| formula | case | theory | Seebeck coefficient (1e+18 cm⁻³ doping, 300 K) [uV/K] | Seebeck coefficient (1e+19 cm⁻³ doping, 300 K) [uV/K] | Seebeck coefficient (1e+20 cm⁻³ doping, 300 K) [uV/K] |
|---|---|---|---|---|---|
| PbFCl-type NdSF | n-type carriers | HSE06 hybrid DFT | -382 | -194 | -58 |